Computed values

[evGW@r²SCAN] CdZnSeTe [No. 160]: calculated lowest direct band-gap energy E_dir = 1.056 eV
[r²SCAN+rVV10] a-Si-Al-Zr-Y-O-N (cation ratio Si:Al:Zr:Y = 70:13:9:8, N/(N+O) = 0.38) (remark: a learned potential made the glass; this method failed its lab check; its conductivities tend to be low): AF thermal conductivity at 600 K = 1.23 W m-1 K-1